crystal  symmetry  theory  result
LaPd  P2_1/m, no. 11  vdW-DF-C09  cell volume V (Z = 2) 98.20 Å³
Ba2N  R-3m, no. 166  PET-OMat-S (machine-learned potential)  cell volume V (hexagonal axes) 322.3 Å³; number of formula units Z 3
Pb4Sn4S2Te5Se  P2/m  vdW-DF3-opt1  cell volume V 480.9 Å³; number of formula units Z 1
BaThO3  I4/mcm  r2SCAN  cell volume V (Z = 4) 367.6 Å³
C18H20N2  P21/c  r²SCAN+rVV10  cell volume V 684.0 Å³; number of atoms in the cell 80; volume per atom 8.550 Å³
Lu3Co2Si3  Cmcm  r2SCAN  cell volume V 544.0 Å³; number of atoms in the cell 32
NaB2F7  P2_1/m, no. 11  PBE  cell volume V (Z = 2) 327.6 Å³; volume per atom 16.38 Å³
TiTa2Nb3N6  Cm, no. 8  PBEsol  cell volume V 248.1 Å³; number of atoms in the cell 24